{"compound": "delafossite silver ferrite", "space_group": "R-3m, No. 166", "method": "r²SCAN+U+rVV10", "total spin moment per formula unit [μB]": 0.00}
{"compound": "orthorhombic manganese(II) sulfate", "space_group": "Cmcm, No. 63", "method": "r²SCAN+U", "total spin moment per formula unit [μB]": 0.00}
{"compound": "cubic B4As3P", "space_group": "P-43m, No. 215", "method": "HSE06 hybrid DFT", "total spin moment per formula unit [μB]": 0.00}
{"compound": "AlTi4Te8", "space_group": "F-43m", "method": "r²SCAN+rVV10", "total spin moment per formula unit [μB]": 0.00}
{"compound": "orthorhombic Fe6Pd5Ni", "space_group": "Immm, No. 71", "method": "r2SCAN meta-GGA", "total spin moment per formula unit [μB]": 20.95}
{"compound": "monoclinic Ag2Ge2RuS5", "space_group": "P21/c, No. 14", "method": "r²SCAN+rVV10", "total spin moment per formula unit [μB]": 0.00}
{"compound": "YTiAl4", "space_group": "F-43m", "method": "r2SCAN meta-GGA", "total spin moment per formula unit [μB]": 0.98}
{"compound": "La5ThNbO12", "space_group": "P1", "method": "r2SCAN meta-GGA", "total spin moment per formula unit [μB]": 0.00}
{"compound": "orthorhombic LaFeIn2", "space_group": "Cmcm, No. 63", "method": "r2SCAN meta-GGA", "total spin moment per formula unit [μB]": 0.00}
{"compound": "tetragonal Cu2AlFeS4", "space_group": "I-4, No. 82", "method": "DFT (PBEsol)", "remark": "another spin order may be lower", "total spin moment per formula unit [μB]": 4.32}
{"compound": "rhombohedral KPt2Cu2Sb2", "space_group": "R-3m, No. 166", "method": "r2SCAN meta-GGA", "total spin moment per formula unit [μB]": 0.00}
{"compound": "NiAs-type chromium monotelluride", "space_group": "P63/mmc, No. 194", "method": "r2SCAN meta-GGA", "total spin moment per formula unit [μB]": 3.90}
{"compound": "hexagonal La3ZrSb5", "space_group": "P63/mcm, No. 193", "method": "r²SCAN+rVV10", "total spin moment per formula unit [μB]": 0.00}
{"compound": "BaInGe4N7", "space_group": "P63mc", "method": "r2SCAN meta-GGA", "total spin moment per formula unit [μB]": 0.00}
{"compound": "tetragonal CsAlPo2", "space_group": "I4/mcm, No. 140", "method": "r²SCAN+rVV10", "total spin moment per formula unit [μB]": 0.00}
{"compound": "orthorhombic Y6CoTe2", "space_group": "Amm2, No. 38", "method": "r²SCAN+rVV10", "total spin moment per formula unit [μB]": 0.00}